Pt7Ni (Fm-3m, No. 225), +2% biaxial strain parallel to (001), zero out-of-plane strain by PBEsol+DMFT => max. long-lived d moment (PM state) 0.838 Bohr magnetons, maximum short-time (τ = 0) d-shell moment 1.060 Bohr magnetons
MnAg9Au2 (P4/mmm) by PBEsol+DMFT => max. long-lived d moment (PM state) 3.941 Bohr magnetons, maximum short-time (τ = 0) d-shell moment 4.008 Bohr magnetons
Li2AgMnCl6 (P1) by PBEsol+DMFT => max. long-lived d moment (PM state) 4.181 Bohr magnetons, maximum short-time (τ = 0) d-shell moment 4.265 Bohr magnetons
rhombohedral BiFeO3, +2% (10-10) biaxial strain by PBEsol+DMFT => max. long-lived d moment (PM state) 4.693 Bohr magnetons, maximum short-time (τ = 0) d-shell moment 4.721 Bohr magnetons
Rh8CoNi (P2/m, No. 10) by PBEsol+DMFT => max. long-lived d moment (PM state) 1.199 Bohr magnetons, maximum short-time (τ = 0) d-shell moment 1.799 Bohr magnetons, effective mass enhancement 1.776
AlB2-type CrB2 (P6/mmm), +3% biaxial strain in the (0001) plane by PBEsol+DMFT => max. long-lived d moment (PM state) 0.679 Bohr magnetons, maximum short-time (τ = 0) d-shell moment 1.992 Bohr magnetons, effective mass enhancement 1.667
TiFeCoSi (F-43m) by PBEsol+DMFT => max. long-lived d moment (PM state) 0.476 Bohr magnetons, maximum short-time (τ = 0) d-shell moment 1.677 Bohr magnetons, effective mass enhancement 1.727
La2Cr2O3Se2 (I4/mmm, No. 139) by PBEsol+DMFT (remark: not the ground state) => max. long-lived d moment (PM state) 3.834 Bohr magnetons, maximum short-time (τ = 0) d-shell moment 3.903 Bohr magnetons
1T-VSe2, -1% uniaxial deformation along [0001] by PBEsol+DMFT => max. long-lived d moment (PM state) 0.628 Bohr magnetons, maximum short-time (τ = 0) d-shell moment 1.929 Bohr magnetons, effective mass enhancement 1.600
FePdNi (Amm2) by PBEsol+DMFT => max. long-lived d moment (PM state) 2.661 Bohr magnetons, maximum short-time (τ = 0) d-shell moment 2.839 Bohr magnetons
IrNiPd4 (Amm2, No. 38), -1.5% (001) biaxial strain by PBEsol+DMFT => max. long-lived d moment (PM state) 0.761 Bohr magnetons, maximum short-time (τ = 0) d-shell moment 1.033 Bohr magnetons
WRh (Pmma, No. 51) by PBEsol+DMFT => max. long-lived d moment (PM state) 0.043 Bohr magnetons, maximum short-time (τ = 0) d-shell moment 1.274 Bohr magnetons, effective mass enhancement 1.041